Calculated properties

## tetragonal LaNiGe3 in I4mm
r2SCAN, harmonic results
ratio of the lowest phonon gap's upper edge to its lower (1 if there is no gap) by r2SCAN: 1
zero-point energy by r2SCAN: 27.9 meV per atom
vibrational entropy at 298 K by r2SCAN: 178.5 J/(mol K)